We ran r2SCAN meta-GGA on Mn3Ta2Se8 (Pbam) and found that its N(EF) with SOC is 0.20 per eV per atom.

When Znᵢ migration in wurtzite aluminium nitride (+2 charge state) is calculated with HSE06 hybrid DFT, the migration barrier within the (0 0 1) plane is 0.84 eV.